Calculations on the titanium tungsten nitride Ti3WN2 in Imma, orthorhombic with optB88-vdW yield a conventional cell volume of 296.1 Å³ and a number of atoms in the cell of 24.